Calculated properties

1. Al$_4$PdIrSr$_2$ [Amm2]: DFT (r2SCAN) ⟨V$_{Bader}$⟩(Sr) 20.5 Å³, ⟨V$_{Bader}$⟩(Ir) 41.5 Å³, ⟨V$_{Bader}$⟩(Pd) 34.6 Å³, ⟨V$_{Bader}$⟩(Al) 15.4 Å³